DFT results

Ba$_{5}$Sr$_{24}$ (R3m, no. 160)
functional: DFT (r2SCAN)
orbital-resolved DOS at E$_{F}$ for Ba 5d (eV⁻¹ per Ba atom): 0.81
orbital-resolved DOS at E$_{F}$ for Sr 4d (eV⁻¹ per Sr atom): 0.72

PdPt$_{3}$Ag$_{2}$ (P-3m1, no. 164)
functional: DFT (r2SCAN)
orbital-resolved DOS at E$_{F}$ for Pd 4d (eV⁻¹ per Pd atom): 1.26
orbital-resolved DOS at E$_{F}$ for Pt 5d (eV⁻¹ per Pt atom): 0.72
orbital-resolved DOS at E$_{F}$ for Ag 4d (eV⁻¹ per Ag atom): 0.050